Simulation summary

## triclinic Li2W2O7 (lithium ditungstate) (space group #2)
HSE06 results
HSE06 BTE lattice thermal conductivity κ_L in the best-conducting direction at room temperature: 5.98 W m-1 K-1

## CuAlSi2As4 (space group I-42m), temperature: 300
HSE06 results
HSE06 BTE lattice thermal conductivity κ_L in the best-conducting direction at room temperature: 30.98 W m-1 K-1
average isotopically pure lattice thermal conductivity at room temperature (BTE, HSE06): 29.28 W m-1 K-1
fraction of the scattering of heat-carrying phonons arising from four-phonon (4ph) processes in an HSE06 Boltzmann transport calculation at room temperature: 13.0 %
HSE06 BTE mean free path Λ_50 at 50% thermal conductivity accumulation at room temperature: 293.1 nm
lattice contribution to the a-axis thermal conductivity at room temperature (HSE06 + BTE): 30.98 W m-1 K-1
HSE06 phonon thermal conductivity in the b direction at room temperature from Boltzmann transport theory: 30.98 W m-1 K-1

## monoclinic MgCdCl4 (space group #10), temperature: 300
HSE06+D3 results
HSE06 BTE lattice thermal conductivity κ_L in the best-conducting direction at room temperature: 4.15 W m-1 K-1
average isotopically pure lattice thermal conductivity at room temperature (BTE, HSE06): 2.80 W m-1 K-1
fraction of the scattering of heat-carrying phonons arising from four-phonon (4ph) processes in an HSE06 Boltzmann transport calculation at room temperature: 10.0 %
HSE06 BTE mean free path Λ_50 at 50% thermal conductivity accumulation at room temperature: 22.9 nm
lattice contribution to the a-axis thermal conductivity at room temperature (HSE06 + BTE): 3.13 W m-1 K-1
HSE06 phonon thermal conductivity in the b direction at room temperature from Boltzmann transport theory: 4.15 W m-1 K-1